1. rhombohedral RhIrB₂O₆ (R-3): r²SCAN theoretical maximum gap around the Fermi energy 1.646 eV, theoretical gap between the highest occupied and lowest unoccupied levels 1.646 eV